| Crystal | Space group | Method | Conventional cell volume (hexagonal axes) [Å³] | Number of atoms in the cell | Volume per atom [Å³] |
|---|---|---|---|---|---|
| rhombohedral Ag2CdSnBr6 | R3 | PBEsol | 846.7 | 30 | 28.22 |